Calculated properties

Compound & Space group & Functional & Result \\
\hline
Ge$_5$Se$_6$ & C2/m & r2SCAN & volume of the unit cell 501.4 Å³; number of formula units Z 2 \\
AgAuSr & P-6m2 & MACE-MPA-0 (machine-learned potential) & volume of the unit cell 81.31 Å³; number of atoms in the cell 3 \\
C$_2$CrSc & P4/nmm & r2SCAN & volume of the unit cell 83.18 Å³; number of atoms in the cell 8 \\
Ag$_{16}$BiGa$_{15}$S$_{24}$Te$_8$ & P1 & r²SCANh & volume of the unit cell (64 atoms) 1525 Å³ \\
Re$_2$TiW$_3$ & P-3m1 & r2SCAN & volume of the unit cell (Z = 1) 92.40 Å³ \\
MoTa & Cmmm & WC & volume of the unit cell 65.91 Å³; number of atoms in the cell 4 \\
BaCaCdAs2 & Cmc21 & r²SCAN+D3(BJ)-ATM & volume of the unit cell 559.9 Å³; number of atoms in the cell 20 \\
B$_4$Co$_5$Mg$_2$ & Pbam & r2SCAN & volume of the unit cell 206.4 Å³; number of atoms in the cell 22 \\
BaSnO3 & Cmcm & r2SCAN & volume of the unit cell 291.0 Å³; number of formula units Z 4 \\
ScCu2Ga3 & P6/mmm & PET-OMAD-S (machine-learned potential) & volume of the unit cell (Z = 1) 91.14 Å³ \\
Al$_3$Pd$_2$Sc & P6/mmm & HSE03 & volume of the unit cell (Z = 1) 99.91 Å³ \\
TaAl2 & Fm-3m & r2SCAN & volume of the unit cell 242.3 Å³; number of formula units Z 4; volume per atom 20.19 Å³ \\
Y2Pt4ZnIn3 & P-4m2 & r2SCAN & volume of the unit cell (Z = 1) 206.4 Å³ \\
4H-metallic silver & P6$_3$/mmc & LDA & volume of the unit cell (4 atoms) 65.31 Å³ \\
BeCd$_3$S$_4$ & R-3m & SevenNet-l3i5 (machine-learned potential) & volume of the unit cell (hexagonal axes, Z = 3) 447.1 Å³; volume per atom 18.63 Å³ \\
MoV$_2$ & I4$_1$/amd & MS-PBEl & volume of the unit cell (12 atoms) 171.0 Å³; volume per atom 14.25 Å³ \\